First-principles data

compound & space group & functional & remark & result \\
\hline
Sc2PdZn & P4/mmm & r²SCAN & - & unit cell volume (4 atoms) 72.60 Å³ \\
Fe3Ni3Si2 & Pmmm & MACE-MPA-0 (machine-learned potential) & - & volume of the conventional unit cell 89.87 Å³; number of atoms in the cell 8 \\
InGa3N4 & R3m & r²SCAN & - & unit cell volume (hexagonal axes) 298.8 Å³; number of formula units Z 3; volume per atom 12.45 Å³ \\
TaW & Cmmm & r²SCAN & - & unit cell volume (4 atoms) 67.13 Å³ \\
tetragonal HfO2 & - & MACE-MPA-0 (machine-learned potential) & - & cell volume V (Z = 2) 67.51 Å³ \\
Mg4Ag3Zn & R-3m & r²SCAN & - & cell volume V (hexagonal axes) 428.6 Å³; number of formula units Z 3 \\
YNb2Ru3 & P4/mmm & MACE-MPA-0 (machine-learned potential) & - & unit cell volume (Z = 1) 105.3 Å³; volume per atom 17.56 Å³ \\
Y3Au2Ga & P4/mmm & r²SCAN & - & volume of the conventional unit cell (6 atoms) 137.9 Å³ \\
Pb2FeTaO6 & I4/m & r²SCAN & not the ground state & unit cell volume (20 atoms) 255.4 Å³ \\
KRuO3 & R-3 & r²SCAN & - & unit-cell volume (hexagonal axes) 436.5 Å³; number of atoms in the cell 30; volume per atom 14.55 Å³ \\
SrIn2As2 & P6_3/mmc & r2SCAN+rVV10 & - & cell volume V 280.8 Å³; number of formula units Z 2 \\
CuAu-ordered InGaP2 & - & PBEsol+D3(BJ) & - & unit cell volume 89.08 Å³; number of formula units Z 1 \\
BaZnOS & P6_3mc & PET-MAD-S 1.6 (machine-learned potential) & - & unit cell volume (8 atoms) 171.1 Å³; volume per atom 21.39 Å³ \\
SiSn & P-6m2 & r²SCAN & - & unit-cell volume 108.4 Å³; number of formula units Z 2 \\
HgBeS2 & I-42d & r²SCAN & - & unit cell volume (Z = 4) 307.2 Å³ \\
full-Heusler TiCo2Si & - & HSE06 & - & unit cell volume (16 atoms) 188.2 Å³ \\
GeAs5 & C2/m & r²SCAN & - & conventional cell volume (12 atoms) 235.8 Å³ \\
Ba2Sb2O7 & C2/m & r²SCAN & - & cell volume V 439.4 Å³; number of atoms in the cell 22 \\
GdCd11AsO8S3 & P1 & r²SCAN & - & cell volume (24 atoms) 456.7 Å³; volume per atom 19.03 Å³ \\
Sr2PbTiO6 & I4/m & GGA-PBEsol & - & volume of the unit cell (Z = 2) 262.5 Å³; volume per atom 13.13 Å³ \\
Ta3CAs & Cmcm & GGA-PBE & - & conventional cell volume (Z = 4) 297.6 Å³ \\
Pb3Ge5 & Pmm2 & GGA-PBEsol & - & unit cell volume (8 atoms) 233.1 Å³; volume per atom 29.14 Å³ \\
RuRh & P-3m1 & PET-OMAD-S (machine-learned potential) & - & volume of the conventional unit cell (Z = 2) 53.52 Å³ \\
RbYIn2I6 & R3 & GGA-PBEsol & - & unit cell volume (hexagonal axes) 1360 Å³; number of formula units Z 3; volume per atom 45.33 Å³ \\
Mn3Co3Zn & R-3 & r²SCAN & - & cell volume (hexagonal axes) 502.7 Å³; number of atoms in the cell 42; volume per atom 11.97 Å³ \\
ScHfOsIr & F-43m & r²SCAN & - & volume of the unit cell (Z = 4) 269.1 Å³; volume per atom 16.82 Å³ \\
HgAsO3 & P-31m & r2SCAN+rVV10 & - & unit cell volume 155.5 Å³; number of atoms in the cell 10 \\
Pt5Ni3 & Cmmm & GGA-PBEsol & - & volume of the conventional unit cell 214.7 Å³; number of atoms in the cell 16 \\
V3AsN & Cmcm & r²SCAN & - & volume of the unit cell 242.6 Å³; number of atoms in the cell 20 \\
Ti3Si & P63/mmc & r²SCAN & - & volume of the unit cell 123.5 Å³; number of formula units Z 2 \\
Pb4Zr2Sb2O13 & Imm2 & PET-OMat-S (machine-learned potential) & - & unit cell volume (Z = 2) 629.5 Å³ \\
CuAlTeS & I2_12_12_1 & HSE06 & - & unit cell volume (16 atoms) 366.9 Å³ \\